According to r2SCAN with HSE06 band edges, Al on Ga's site in Ga3AlN4 (Cm) (site 2a at 0 0 0, in the growth that favours it most) has a defect formation enthalpy with the Fermi energy at midgap of -0.07 eV.
At the HSE06 level, CoCuIn (I4mm) (at p = 4 GPa) shows a volume of 13.6 Å3/atom.
According to r2SCAN+U shifted to the HSE06 gap, YCr(BO3)2 (R-3) has an optical absorption edge at 1 μm⁻¹ (direct transitions only) of 5.14 eV, a computed energy difference ΔE (absorption onset minus band gap) of 0.30 eV, an optical absorption edge at 10 μm⁻¹ (direct transitions only) of 5.43 eV, a 589 nm absorption coefficient due to k-conserving transitions of 0.00 per μm and an ideal solar cell efficiency for a 0.5 μm thick absorber with direct absorption only of 0.0 %.
According to r2SCAN+D3(BJ), ordered ZrS1.25Se0.75 (Cm) has a ρ_calc of 4.434 g cm⁻³, an average nearest-neighbor distance ⟨d_NN⟩ of 2.567 Å, a lattice parameter a of 26.02 Å, a unit cell dimension b of 3.613 Å, a unit cell dimension c of 6.249 Å and a lattice parameter β (conventional cell) of 103.7 °.
At the HSE06 level, Gd2V2O7 (C2) shows a max. abs. magnetic moment per Gd atom (within atomic spheres) of 6.86 μ_B and a max. abs. magnetic moment per V atom (within atomic spheres) of 0.75 μ_B.
At the r2SCAN level, CoNi3Si8 (Pm-3m) shows a cobalt phonon band centre of 266 cm^-1, a nickel phonon band centre of 240 cm^-1 and a silicon phonon band centre of 326 cm^-1.
At the r2SCAN+rVV10 level, the 119Sn Mössbauer resonance in ZnSnBiSb (R3m) shows a tin isomer shift referenced to SnO2 or CaSnO3 of 2.19 mm/s, an electric quadrupole splitting at the tin nucleus of 0.71 mm/s, an electric field gradient (EFG) V_zz at tin nuclei of -8.62 ×10²¹ V/m² and a Sn-site field-gradient asymmetry parameter of 0.00.
According to r2SCAN with HSE06 band edges, F on S's site in SrAg2SiS4 (I222) (in the growth that favours it most) has a defect formation energy at the valence band maximum (q = +1) of 0.87 eV, a defect formation energy at the valence band maximum (q = 0) of 2.24 eV and a defect formation energy at the valence band maximum (q = -1) of 2.92 eV.
According to r2SCAN+U+rVV10, Rb2WBr4F2 (C2/m) has a magnitude of the spin contribution to the tungsten magnetic moment in the presence of SOC of 0.85 μ_B.
At the r2SCAN level, VNi5Ga4 (P4/mmm) shows a saturation magnetization of 0.21 T and a spin polarisation at the Fermi level of -8 %.
According to PBEsol, Ga5AlN6 (P3m1) has a lowest optical phonon frequency at Γ (imaginary shown as negative) of 75.91 cm^-1, an orientationally averaged electronic relative permittivity ε_r,∞ of 5.721, a long-wavelength refractive index n_∞ averaged over polarisation directions of 2.392 and a double refraction (n_e − n_o) of -0.007.
According to r2SCAN, U2PtAl3 (P6_3/mmc) has a magnetization M of 0.72 μ_B/atom.
At the r2SCAN level, LuInSe2 (R3m) shows a heat of formation of -1.43 eV atom⁻¹.
At the r2SCAN level, Ni21Ga2B6 (Fm-3m) shows a heat of formation of -0.29 eV atom⁻¹.
At the r2SCAN with HSE06 band edges level, a V_{La} center in La3AgSiSe7 (P6_3) (remark: further charges may be stable) shows a no. of unpaired e⁻ (charge +1) of 0.00, a no. of unpaired e⁻ (charge -2) of 1 and a no. of unpaired e⁻ (charge -3) of 0.00.
According to r2SCAN, LaRu2P2 (I4/mmm) has a Ru quadrupolar coupling magnitude of 39.4 MHz, a highest-frequency Ru NQR line of 11.8 MHz, an electric field gradient (EFG) V_zz at phosphorus nuclei of 0.57 ×10²¹ V/m² and a P-site field-gradient asymmetry parameter of 0.00.
At the r2SCAN level, CaY2F8 (Fmm2) shows an average QTAIM charge of Ca of 1.69 e, an average QTAIM charge of Y of 2.42 e and an average QTAIM charge of F of -0.82 e.
At the r2SCAN+rVV10 level, a-As46Ge21Se33 (remark: a learned potential made the glass) shows a clamped-ion relative permittivity of 9.97 and a static dielectric constant of 12.8.
At the r2SCAN level, LaNi3Ge2 (P63/mmc) shows an elastic tensor component C11 of 188 GPa, an elastic tensor component C12 of 142 GPa, an elastic tensor component C13 of 75.5 GPa, an elastic tensor component C33 of 184 GPa and an elastic tensor component C44 of 51.3 GPa.
At the SevenNet-0 (machine-learned potential) level, HfZr2PtAu2Al3 (Amm2) shows a heat of formation of -0.77 eV atom⁻¹.
At the r2SCAN+rVV10 level, CsCuZrSeS2 (Cmcm) shows a m_h* along a of 0.26 m_e, an effective hole mass along the crystallographic c axis of 0.62 m_e and a b-axis hole effective mass of 21 m_e.
According to r2SCAN, Co3Ge7 (Im-3m) has an incompressibility of 139 GPa.
According to r2SCAN+U+rVV10, RbTl3Cr2Cl9 (P-3m1) has a heat of formation of -1.38 eV atom⁻¹.
At the HSE06 level, a film, in (10-10) orientation, of Y6MnSn2 (film thickness ~14 Å, plane indexed on the ordered lattice, Ge replacing the outermost Sn atoms) shows a vacuum work function of 2.73 eV.
At the HSE06 level, K3IrH6 (Fm-3m) shows a computed E_g^dir of 4.63 eV, a computed E_g^SOC of 4.27 eV and a computed minimum direct band gap with spin-orbit coupling of 4.28 eV.
According to AM05, TaTiMo2P4 (Amm2) has a volume of 14.5 Å3/atom.
According to r2SCAN, a film, in (100) orientation, of Co3Si (~8 Å thick, outermost Co replaced by Ni) has a magnetization M of 0.78 μ_B/atom.
According to r2SCAN with HSE06 band edges, HfGa2 on top of GaP(001) (remark: this method failed its lab check) has a Φ_Bn of 0.93 eV and a Φ_Bp of 1.31 eV.
According to r2SCAN, CoRh2Ir (Pmmm) has a product of resistivity and electron mean free path along the least favourable axis of 10.1 ×10⁻¹⁶ Ω m².
According to r2SCAN+rVV10, Bi5O7I (C2/m) has an average QTAIM charge of Bi of 1.87 e, an average QTAIM charge of O of -1.24 e and an average QTAIM charge of I of -0.68 e.
At the r2SCAN level, Y6ZnIn (I4/mmm) shows a product of resistivity and electron mean free path along the least favourable axis of 183 ×10⁻¹⁶ Ω m².
According to r2SCAN+rVV10, Ba2GeSbTe5 (Cmc2_1) has a 5p-projected local density of states at the Fermi level per eV per tellurium atom of 0.081.